Computed values

VBSeS3 (C2/m) was studied in r2SCAN+rVV10, where its volume of the conventional unit cell (Z = 4) equals 441.4 Å³. Fe4Ge3 (P-4m2) was studied in DFT (r2SCAN), where its volume of the conventional unit cell (Z = 11) equals 1117 Å³ and its volume per atom equals 14.51 Å³. Within SevenNet-0 (machine-learned potential), Ba2CdS3 (P-3m1) is found to have a volume of the conventional unit cell of 172.3 Å³, a number of atoms in the cell of 6 and a volume per atom of 28.71 Å³. Within DFT (PBEsol), Ba2HfZrTe6 (P-3m1) is found to have a unit cell volume of 332.5 Å³ and a number of formula units Z of 1.